First-principles data

- B6ScTiW2 [Amm2, No. 38]: r2SCAN unit cell volume (Z = 2) 191.4 Å³
- Ba2Sb6Sn3 [Pnma, No. 62]: r²SCAN+rVV10 unit cell volume (Z = 4) 1480 Å³
- rock-salt GaAs [Fm-3m]: SG4 conventional cell volume (Z = 4) 147.7 Å³
- Cr2Se4Ti [C2/m, No. 12]: r2SCAN volume of the unit cell 284.3 Å³, number of formula units Z 2, volume per atom 20.31 Å³
- Al2K2SSeTe2 [C2, No. 5]: PBEsol unit cell volume 497.4 Å³, number of formula units Z 2, volume per atom 31.09 Å³
- B19 PtTi: r²SCAN+D4 unit-cell volume 61.44 Å³, number of formula units Z 2
- RbBa4Sb3O [I4/mcm]: PBEsol unit cell volume (36 atoms) 1305 Å³, volume per atom 36.25 Å³
- Na4CdO3 [P-1]: r²SCAN+rVV10 cell volume V (16 atoms) 235.2 Å³
- InAlO3 [C2/m]: PBEsol unit-cell volume (Z = 4) 218.1 Å³, volume per atom 10.91 Å³
- GaAlNSb [P-6m2]: revTPSS cell volume (4 atoms) 80.70 Å³, volume per atom 20.18 Å³
- CI5Y4 [C2/m, No. 12]: r²SCAN+rVV10 cell volume V (Z = 2) 607.6 Å³
- Si3V2Zn [P1, No. 1]: r2SCAN volume of the conventional unit cell (78 atoms) 1005 Å³
- wurtzite CuI [P6_3mc, No. 186]: GFN1-xTB (tight binding) cell volume (4 atoms) 118.9 Å³, volume per atom 29.72 Å³
- DyRb3Te6Tm2 [C2/m, No. 12]: r²SCAN+rVV10 unit cell volume 865.0 Å³, number of formula units Z 2
- HgSe [Pnma, No. 62]: rev-vdW-DF2 volume of the unit cell (8 atoms) 217.1 Å³
- MgMn5Pd6 [Cmmm, No. 65]: r2SCAN unit cell volume (Z = 2) 357.4 Å³, volume per atom 14.89 Å³
- AgS2Sb [Pnma, No. 62]: rVV10 cell volume V 395.8 Å³, number of formula units Z 4
- AuK2O4Ta [P4/mmm, No. 123]: r2SCAN cell volume V 126.5 Å³, number of formula units Z 1
- MoO6Sc3 [R-3, No. 148]: r²SCAN+U+rVV10 volume of the conventional unit cell (hexagonal axes) 718.2 Å³, number of formula units Z 6
- BiInSb2Se6 [R3m]: rVV10 unit cell volume (hexagonal axes, 30 atoms) 845.4 Å³
- CaCs2F6Rb [Fm-3m, No. 225]: r2SCAN conventional cell volume (40 atoms) 883.6 Å³
- CdMgO6Zn4 [R3, No. 146]: PBEsol cell volume V (hexagonal axes) 447.8 Å³, number of atoms in the cell 36, volume per atom 12.44 Å³
- Ga3BN3As [P3m1]: SCAN+rVV10 conventional cell volume (Z = 1) 95.99 Å³
- Cu2GeSe3 [Cc]: HSE06 cell volume V (24 atoms) 524.4 Å³